DFT results

r2SCAN+U gives trigonal Ba₃MnSb₂O₉ in P3̄m1, trigonal a CV,m at 50 K of 63 J/(mol K), a CV,m at 100 K of 158 J/(mol K), a CV,m at 200 K of 262 J/(mol K), a CV,m at 298 K of 309 J/(mol K), a CV,m at 600 K of 356 J/(mol K) and a CV,m at 1000 K of 368 J/(mol K). r2SCAN meta-GGA gives tetragonal AcOBr in P4/nmm, tetragonal a CV,m at 50 K of 27.3 J/(mol K), a CV,m at 100 K of 46.5 J/(mol K), a CV,m at 200 K of 62.4 J/(mol K), a CV,m at 298 K of 68.4 J/(mol K), a CV,m at 600 K of 72.9 J/(mol K) and a CV,m at 1000 K of 74.1 J/(mol K). r2SCAN meta-GGA predicts that orthorhombic BaVN₂ in Cmce, orthorhombic has a CV,m at 50 K of 19.6 J/(mol K), a CV,m at 100 K of 39.6 J/(mol K), a CV,m at 200 K of 64.0 J/(mol K), a CV,m at 298 K of 77.6 J/(mol K), a CV,m at 600 K of 92.4 J/(mol K) and a CV,m at 1000 K of 96.8 J/(mol K). r2SCAN meta-GGA gives monoclinic GaAl₃N₄ in Cm, monoclinic a CV,m at 50 K of 5.6 J/(mol K), a CV,m at 100 K of 29.6 J/(mol K), a CV,m at 200 K of 83.2 J/(mol K), a CV,m at 298 K of 124.0 J/(mol K), a CV,m at 600 K of 174.4 J/(mol K) and a CV,m at 1000 K of 189.6 J/(mol K). r2SCAN+rVV10 predicts that orthorhombic Ba₃PtSe₂ in Immm, orthorhombic has a CV,m at 50 K of 90.0 J/(mol K), a CV,m at 100 K of 129.6 J/(mol K), a CV,m at 200 K of 144.0 J/(mol K), a CV,m at 298 K of 147.0 J/(mol K), a CV,m at 600 K of 148.8 J/(mol K) and a CV,m at 1000 K of 149.4 J/(mol K). r2SCAN+U gives trigonal SrFeIrO₆ in P312, trigonal a CV,m at 50 K of 32.4 J/(mol K), a CV,m at 100 K of 76.5 J/(mol K), a CV,m at 200 K of 138.6 J/(mol K), a CV,m at 298 K of 172.8 J/(mol K), a CV,m at 600 K of 208.8 J/(mol K) and a CV,m at 1000 K of 218.7 J/(mol K). r2SCAN meta-GGA predicts that RbBe2PH2 in Cmcm has a CV,m at 50 K of 24.6 J/(mol K), a CV,m at 100 K of 40.8 J/(mol K), a CV,m at 200 K of 67.8 J/(mol K), a CV,m at 298 K of 87.6 J/(mol K), a CV,m at 600 K of 121.2 J/(mol K) and a CV,m at 1000 K of 136.8 J/(mol K). r2SCAN meta-GGA predicts that Nowotny–Juza LiZnN has a CV,m at 50 K of 7.5 J/(mol K), a CV,m at 100 K of 20.4 J/(mol K), a CV,m at 200 K of 43.5 J/(mol K), a CV,m at 298 K of 56.7 J/(mol K), a CV,m at 600 K of 69.6 J/(mol K) and a CV,m at 1000 K of 72.9 J/(mol K). r2SCAN meta-GGA gives monoclinic ZnBe₂Se₃ in Cc, monoclinic a CV,m at 50 K of 30.0 J/(mol K), a CV,m at 100 K of 69.0 J/(mol K), a CV,m at 200 K of 109.2 J/(mol K), a CV,m at 298 K of 127.2 J/(mol K), a CV,m at 600 K of 143.4 J/(mol K) and a CV,m at 1000 K of 147.0 J/(mol K). r2SCAN meta-GGA predicts that monoclinic Sc₄N₂S₃ in C2/m, monoclinic has a CV,m at 50 K of 22.5 J/(mol K), a CV,m at 100 K of 81.0 J/(mol K), a CV,m at 200 K of 154.8 J/(mol K), a CV,m at 298 K of 185.4 J/(mol K), a CV,m at 600 K of 213.3 J/(mol K) and a CV,m at 1000 K of 220.5 J/(mol K). r2SCAN meta-GGA predicts that NbVP in Pnma has a CV,m at 50 K of 8.7 J/(mol K), a CV,m at 100 K of 30.6 J/(mol K), a CV,m at 200 K of 55.5 J/(mol K), a CV,m at 298 K of 64.8 J/(mol K), a CV,m at 600 K of 72.0 J/(mol K) and a CV,m at 1000 K of 73.8 J/(mol K). r2SCAN+rVV10 predicts that tetragonal BaInAlTe₄ in P4/nbm, tetragonal has a CV,m at 50 K of 88.9 J/(mol K), a CV,m at 100 K of 133.7 J/(mol K), a CV,m at 200 K of 160.3 J/(mol K), a CV,m at 298 K of 168.0 J/(mol K), a CV,m at 600 K of 172.9 J/(mol K) and a CV,m at 1000 K of 174.3 J/(mol K). r2SCAN meta-GGA gives B2 ZrCo a CV,m at 50 K of 12.2 J/(mol K), a CV,m at 100 K of 32.2 J/(mol K), a CV,m at 200 K of 44.4 J/(mol K), a CV,m at 298 K of 47.2 J/(mol K), a CV,m at 600 K of 49.2 J/(mol K) and a CV,m at 1000 K of 49.6 J/(mol K). r2SCAN+rVV10 predicts that orthorhombic K₂CuNbSe₄ in Fddd, orthorhombic has a CV,m at 50 K of 89.6 J/(mol K), a CV,m at 100 K of 145.6 J/(mol K), a CV,m at 200 K of 180.0 J/(mol K), a CV,m at 298 K of 190.4 J/(mol K), a CV,m at 600 K of 196.8 J/(mol K) and a CV,m at 1000 K of 198.4 J/(mol K). r2SCAN+rVV10 predicts that trigonal Pb₂CdI₆ in P3̄1m, trigonal has a CV,m at 50 K of 160.2 J/(mol K), a CV,m at 100 K of 204.3 J/(mol K), a CV,m at 200 K of 218.7 J/(mol K), a CV,m at 298 K of 222.3 J/(mol K), a CV,m at 600 K of 224.1 J/(mol K) and a CV,m at 1000 K of 224.1 J/(mol K). r2SCAN+U+rVV10 gives tetragonal Rb₂MnCl₄ in I4/mmm, tetragonal a CV,m at 50 K of 82.6 J/(mol K), a CV,m at 100 K of 133.0 J/(mol K), a CV,m at 200 K of 161.7 J/(mol K), a CV,m at 298 K of 168.0 J/(mol K), a CV,m at 600 K of 172.9 J/(mol K) and a CV,m at 1000 K of 174.3 J/(mol K). r2SCAN meta-GGA gives Dion–Jacobson layered perovskite CsBiNb₂O₇ a CV,m at 50 K of 56 J/(mol K), a CV,m at 100 K of 113 J/(mol K), a CV,m at 200 K of 184 J/(mol K), a CV,m at 298 K of 219 J/(mol K), a CV,m at 600 K of 256 J/(mol K) and a CV,m at 1000 K of 267 J/(mol K). r2SCAN meta-GGA gives fluorite-type PtGa₂ in Fm3̄m, cubic a CV,m at 50 K of 28.8 J/(mol K), a CV,m at 100 K of 54.9 J/(mol K), a CV,m at 200 K of 68.7 J/(mol K), a CV,m at 298 K of 72.0 J/(mol K), a CV,m at 600 K of 74.1 J/(mol K) and a CV,m at 1000 K of 74.7 J/(mol K). r2SCAN+rVV10 predicts that rhombohedral Li(O₂)₄ in R3̄m, rhombohedral has a CV,m at 50 K of 47.7 J/(mol K), a CV,m at 100 K of 109.8 J/(mol K), a CV,m at 200 K of 161.1 J/(mol K), a CV,m at 298 K of 178.2 J/(mol K), a CV,m at 600 K of 201.6 J/(mol K) and a CV,m at 1000 K of 213.3 J/(mol K). r2SCAN meta-GGA predicts that hexagonal LaSiO₃F in P6̄2c, hexagonal has a CV,m at 50 K of 18.0 J/(mol K), a CV,m at 100 K of 48.0 J/(mol K), a CV,m at 200 K of 87.6 J/(mol K), a CV,m at 298 K of 108.0 J/(mol K), a CV,m at 600 K of 134.4 J/(mol K) and a CV,m at 1000 K of 143.4 J/(mol K). r2SCAN+rVV10 predicts that triclinic GaSe₂ in P1̄, triclinic has a CV,m at 50 K of 28.2 J/(mol K), a CV,m at 100 K of 50.1 J/(mol K), a CV,m at 200 K of 66.3 J/(mol K), a CV,m at 298 K of 70.8 J/(mol K), a CV,m at 600 K of 73.8 J/(mol K) and a CV,m at 1000 K of 74.4 J/(mol K). r2SCAN+U predicts that tetragonal Rb₂KNi₂F₇ in I4/mmm, tetragonal has a CV,m at 50 K of 64 J/(mol K), a CV,m at 100 K of 156 J/(mol K), a CV,m at 200 K of 240 J/(mol K), a CV,m at 298 K of 269 J/(mol K), a CV,m at 600 K of 290 J/(mol K) and a CV,m at 1000 K of 296 J/(mol K). r2SCAN meta-GGA predicts that Nb3Si2 in P4/mbm has a CV,m at 50 K of 17.0 J/(mol K), a CV,m at 100 K of 54.5 J/(mol K), a CV,m at 200 K of 94.5 J/(mol K), a CV,m at 298 K of 109.0 J/(mol K), a CV,m at 600 K of 120.5 J/(mol K) and a CV,m at 1000 K of 123.0 J/(mol K). r2SCAN+U predicts that Ca2MnTiO6 in P21/c has a CV,m at 50 K of 16 J/(mol K), a CV,m at 100 K of 67 J/(mol K), a CV,m at 200 K of 149 J/(mol K), a CV,m at 298 K of 191 J/(mol K), a CV,m at 600 K of 232 J/(mol K) and a CV,m at 1000 K of 243 J/(mol K).